DFT results

Ga2GeBr8 (space group No. 12) was studied in r2SCAN+rVV10 shifted to the HSE06 gap, where its refractive index at 589 nm (along b) equals 2.00, its refractive index at 589 nm (nearly perpendicular to the ab plane) equals 2.10 and its refractive index at 589 nm (at 4° from a) equals 2.12. Valence-band holes in Sr3GeN3 (space group No. 148) was studied in HSE06 + SOC, where its highest power factor over relaxation time (300 K) equals 11 ×10¹⁰ W/(m K² s), its highest power factor over relaxation time (600 K) equals 24 ×10¹⁰ W/(m K² s) and its highest power factor over relaxation time (900 K) equals 30 ×10¹⁰ W/(m K² s).